With r2SCAN with HSE06 band edges, we obtain for a v_Nb center in InNbO4 (C2/m) a (0/-) CTL above the VBM of 2.04 eV, a (0/-) CTL below the CBM of 3.02 eV, a (-/2-) CTL above the VBM of 2.56 eV, a (-/2-) CTL below the CBM of 2.49 eV, a (2-/3-) CTL above the VBM of 2.89 eV and a (2-/3-) CTL below the CBM of 2.16 eV.

With r2SCAN with HSE06 band edges, we obtain for Ta vacancy in Sr2InTaO6 (C2/m) (remark: further charges may be stable) a (3-/4-) CTL above the VBM of 2.24 eV, a (3-/4-) CTL below the CBM of 3.49 eV, a (4-/5-) CTL above the VBM of 2.41 eV and a (4-/5-) CTL below the CBM of 3.31 eV.

Calculations on Mg on Hf's site next to Sc on Hf's site in HfZrO4 (Pc) (an ordered alloy) with DFT-r2SCAN yield a (-/3-) CTL above the VBM of 0.81 eV.

Calculations on a v_Rh center in Rh2Se4Zn (Fd-3m) with r2SCAN with HSE06 band edges yield a (-/2-) CTL above the VBM of 1.20 eV and a (-/2-) CTL below the CBM of 0.14 eV.